PBEsol+DMFT gives V2Ga3 in C2/m an electronic specific-heat coefficient γ of 6.335 mJ/(mol K²). PBEsol+DMFT predicts that cubic vanadium tin nitride (V3SnN) in Pm-3m has an electronic specific-heat coefficient γ of 13.570 mJ/(mol K²). r2SCAN meta-GGA gives Y3IrIn5 in P-62m a distance to the convex hull of 0.0 meV/atom, an atomisation energy per atom of 4.20 eV atom⁻¹, a N(EF) of 0.33 per eV per atom, a band-structure Sommerfeld coefficient γ_band of 7.02 mJ/(mol K²), a crystal density of 7.93 g/cm^3 and a ΔHf (incl. SOC) of -0.707 eV atom⁻¹. r2SCAN+rVV10 predicts that trigonal Mg5Te4S in P3m1 has a CV at 50 K of 84 J/(mol K), a CV at 100 K of 152 J/(mol K), a CV at 200 K of 214 J/(mol K), a CV at 298 K of 232 J/(mol K), a CV at 600 K of 245 J/(mol K) and a CV at 1000 K of 248 J/(mol K). r2SCAN+rVV10 predicts that monoclinic yttrium rhodium telluride (Y3RhTe) in P2_1/m has a distance to the convex hull of 126 meV/atom, an atomisation energy per atom of 5.18 eV atom⁻¹, a N(EF) of 0.66 per eV per atom, a band-structure Sommerfeld coefficient γ_band of 7.80 mJ/(mol K²), a crystal density of 5.75 g/cm^3 and a ΔHf (incl. SOC) of -0.901 eV atom⁻¹. r2SCAN meta-GGA predicts that monoclinic intermetallic Pd6Pt3Cu in P2_1/m has a distance to the convex hull of 21 meV/atom, an atomisation energy per atom of 4.60 eV atom⁻¹, a N(EF) of 1.40 per eV per atom, a band-structure Sommerfeld coefficient γ_band of 33.0 mJ/(mol K²), a crystal density of 14.55 g/cm^3 and a ΔHf (incl. SOC) of -0.048 eV atom⁻¹. r2SCAN+rVV10 predicts that trigonal Sn2Sb2Te5 in P-3m1 has a S_vib(50 K) of 89.1 J/(mol K), a S_vib(100 K) of 207.9 J/(mol K), a S_vib(200 K) of 352.8 J/(mol K), a S_vib(298 K) of 441.0 J/(mol K), a S_vib(600 K) of 596.7 J/(mol K) and a S_vib(1000 K) of 711.0 J/(mol K). r2SCAN meta-GGA gives orthorhombic intermetallic Mg2Zn in Pnma a distance to the convex hull of 25 meV/atom, an atomisation energy per atom of 1.69 eV atom⁻¹, a N(EF) of 0.36 per eV per atom, a band-structure Sommerfeld coefficient γ_band of 2.55 mJ/(mol K²) and a crystal density of 3.30 g/cm^3. PBEsol+DMFT gives orthorhombic intermetallic Ag5Pt4Ni in Pmmm (using the Co5Pt4Ni cell parameters) an electronic specific-heat coefficient γ of 17.24 mJ/(mol K²). PBEsol+DMFT predicts that monoclinic Ti2TaSiGe5 in C2 has an electronic specific-heat coefficient γ of 7.218 mJ/(mol K²). r2SCAN meta-GGA gives monoclinic scandium zinc germanide (Sc3Zn4Ge4) in C2/m a distance to the convex hull of 93 meV/atom, an atomisation energy per atom of 3.46 eV atom⁻¹, a N(EF) of 0.29 per eV per atom, a band-structure Sommerfeld coefficient γ_band of 7.6 mJ/(mol K²) and a crystal density of 5.96 g/cm^3. PBEsol+DMFT predicts that trigonal zirconium nickel gallium antimonide (Zr2Ni4GaSb) in P-3m1 (uniaxial [1-100] strain of -2%) has an electronic specific-heat coefficient γ of 11.864 mJ/(mol K²).